Compound & Space group & Theory & Result \\
\hline
WGe$_2$ (tungsten digermanide) & I4/mmm, tetragonal & PET-MAD-S 1.6 (machine-learned potential) & unit cell volume 90.18 Å³; number of atoms in the cell 6; volume per atom 15.03 Å³ \\
tetragonal stannous fluoride & - & PET-OMAD-S (machine-learned potential) & unit cell volume 210.4 Å³; number of formula units Z 4 \\
MnB$_4$ (manganese tetraboride) & Pnnm, orthorhombic & DFT (PBE) & unit cell volume (10 atoms) 72.50 Å³; volume per atom 7.250 Å³ \\
CoNiCu$_6$ & P3m1, trigonal & DFT (PBEsol) & unit cell volume (8 atoms) 88.54 Å³ \\
Hf2NiSi4SbTe & Cmmm & DFT (r2SCAN) & unit cell volume (36 atoms) 641.5 Å³ \\
Ni3Sn-type Mg$_{0.75}$Cd$_{0.25}$ & - & SCAN & unit cell volume 167.8 Å³; number of atoms in the cell 8 \\
Mg3CuN & Pm-3m & DFT (r2SCAN) & unit cell volume (5 atoms) 74.19 Å³ \\
ScPt5 & P-62m & DFT (r2SCAN) & unit cell volume 94.80 Å³; number of formula units Z 1 \\
LaZnSbO & P4/nmm, tetragonal & r2SCAN+rVV10 & unit cell volume 168.7 Å³; number of atoms in the cell 8 \\
Cs3Rb2CuSb2 & R-3m & DFT (r2SCAN) & unit cell volume (hexagonal axes) 1014 Å³; number of atoms in the cell 24 \\
LuYF$_6$ & P$\bar{6}$, hexagonal & DFT (r2SCAN) & unit cell volume 103.8 Å³; number of formula units Z 1 \\
SnSbTe & P$\bar{3}$m1, trigonal & r2SCAN+rVV10 & unit cell volume 182.2 Å³; number of atoms in the cell 6 \\
FeCo$_3$ & Pmmm, orthorhombic & EAM (force field) & unit cell volume (4 atoms) 44.92 Å³ \\
PdFe2Co & P-6m2 & DFT (PBE) & unit cell volume (Z = 1) 50.75 Å³ \\
Na$_2$Li$_2$Ta$_3$NbO$_{12}$ & R3, rhombohedral & SevenNet-0 (machine-learned potential) & unit cell volume (hexagonal axes) 705.3 Å³; number of formula units Z 3; volume per atom 11.75 Å³ \\
ordered PtGe$_{0.25}$Si$_{0.75}$ & Pm, monoclinic & DFT (PBE) & unit cell volume (8 atoms) 127.3 Å³; volume per atom 15.91 Å³ \\